Calculated properties

Na2TaSbO6 (#14), element: Sb; r2SCAN, harmonic; r2SCAN ratio of the top to the bottom of the first phonon gap (1 if gapless) 1.19; zero-point energy (ZPE) calculated with r2SCAN 64.5 meV atom⁻¹; harmonic vibrational entropy at 298 K from r2SCAN 200 J/(mol K); r2SCAN Sb-projected mean phonon frequency ⟨ω⟩ 255 cm-1; mean force constant of Sb (r2SCAN) 594 N/m; one-dimensional root-mean-square displacement of antimony at 0 K from r2SCAN 0.0269 Å
K2Sn2O3 (R32), element: K; r2SCAN, harmonic; r2SCAN ratio of the top to the bottom of the first phonon gap (1 if gapless) 1.79; zero-point energy (ZPE) calculated with r2SCAN 40.0 meV atom⁻¹; harmonic vibrational entropy at 298 K from r2SCAN 235.9 J/(mol K); r2SCAN K-projected mean phonon frequency ⟨ω⟩ 117 cm-1; mean force constant of K (r2SCAN) 34 N/m
LiCa2Zn (#225); r2SCAN, harmonic; r2SCAN ratio of the top to the bottom of the first phonon gap (1 if gapless) 1.4; zero-point energy (ZPE) calculated with r2SCAN 27.2 meV atom⁻¹; harmonic vibrational entropy at 298 K from r2SCAN 150.8 J/(mol K)
Li5Sn (#191); r2SCAN, harmonic; r2SCAN ratio of the top to the bottom of the first phonon gap (1 if gapless) 1; zero-point energy (ZPE) calculated with r2SCAN 44.4 meV atom⁻¹; harmonic vibrational entropy at 298 K from r2SCAN 157.8 J/(mol K)
Li2Cu4AlSi (P4/mmm); r2SCAN, harmonic; r2SCAN ratio of the top to the bottom of the first phonon gap (1 if gapless) 1.58; zero-point energy (ZPE) calculated with r2SCAN 45.0 meV atom⁻¹; harmonic vibrational entropy at 298 K from r2SCAN 216.8 J/(mol K)
Ca2ZnGe (P21/m); r2SCAN, harmonic; r2SCAN ratio of the top to the bottom of the first phonon gap (1 if gapless) 1; zero-point energy (ZPE) calculated with r2SCAN 26.2 meV atom⁻¹; harmonic vibrational entropy at 298 K from r2SCAN 146.4 J/(mol K)
Lu2SF4 (#166); r2SCAN+rVV10, harmonic; r2SCAN ratio of the top to the bottom of the first phonon gap (1 if gapless) 1; zero-point energy (ZPE) calculated with r2SCAN 47.4 meV atom⁻¹; harmonic vibrational entropy at 298 K from r2SCAN 184.1 J/(mol K)
SrTa2O6 (P4/mmm); r2SCAN, harmonic; r2SCAN ratio of the top to the bottom of the first phonon gap (1 if gapless) 1; zero-point energy (ZPE) calculated with r2SCAN 62.2 meV atom⁻¹; harmonic vibrational entropy at 298 K from r2SCAN 198.0 J/(mol K); constant-volume heat capacity at 298 K (r2SCAN, harmonic approximation) 176.4 J/(mol K)
SrGeN2 (P212121); r2SCAN, harmonic; r2SCAN ratio of the top to the bottom of the first phonon gap (1 if gapless) 1.03; zero-point energy (ZPE) calculated with r2SCAN 65.8 meV atom⁻¹; harmonic vibrational entropy at 298 K from r2SCAN 84.0 J/(mol K); constant-volume heat capacity at 298 K (r2SCAN, harmonic approximation) 76.4 J/(mol K)
2H-WS2 (P63/mmc); r2SCAN+rVV10, harmonic; r2SCAN ratio of the top to the bottom of the first phonon gap (1 if gapless) 1.58; zero-point energy (ZPE) calculated with r2SCAN 53.0 meV atom⁻¹; harmonic vibrational entropy at 298 K from r2SCAN 66.9 J/(mol K); vs experiment: standard entropy 64.9 J/(mol K) (hexagonal, 298 K)
half-Heusler TiIrSb (#216), element: Sb; r2SCAN, harmonic; r2SCAN ratio of the top to the bottom of the first phonon gap (1 if gapless) 1.11; zero-point energy (ZPE) calculated with r2SCAN 33.7 meV atom⁻¹; harmonic vibrational entropy at 298 K from r2SCAN 93.9 J/(mol K); constant-volume heat capacity at 298 K (r2SCAN, harmonic approximation) 69.6 J/(mol K); r2SCAN Sb-projected mean phonon frequency ⟨ω⟩ 166 cm-1; one-dimensional root-mean-square displacement of antimony at 298 K from r2SCAN 0.062 Å
WReAl (#129); r2SCAN, harmonic; r2SCAN ratio of the top to the bottom of the first phonon gap (1 if gapless) 1.07; zero-point energy (ZPE) calculated with r2SCAN 40.0 meV atom⁻¹; harmonic vibrational entropy at 298 K from r2SCAN 82.8 J/(mol K)